First-principles data

Within HSE06, the rubidium nickel chloride Rb₂NiCl₅ (space group I4mm) is found to have a max. abs. magnetic moment per Ni atom (within atomic spheres) of 1.02 μB and a max. abs. magnetic moment per Cl atom (within atomic spheres) of 0.10 μB.

Within r2SCAN, the calcium cerium hydride CaCeH₅ (space group I4₁md) is found to have a (ρλ)_max (worst transport axis) of 297 ×10⁻¹⁶ Ω m² and a spin polarization of the current of -57 %.

melt-quenched amorphous Hf₂₉.₃Te₄O₆₆.₇ was studied in r2SCAN+rVV10 (remark: a learned potential made the glass), where its Cahill-Pohl minimum thermal conductivity at room temperature equals 0.84 W m⁻¹ K⁻¹, its Cahill minimum lattice thermal conductivity κ_min at high temperature equals 0.92 W m⁻¹ K⁻¹, its longitudinal acoustic (LA) sound velocity vLA equals 4.41 km s⁻¹ and its transverse sound velocity vt equals 2.33 km s⁻¹.

the calcium zinc silicide Ca₂ZnSi₂ (space group C2/m) was studied in r2SCAN, where its volume equals 22.2 Å^3/atom.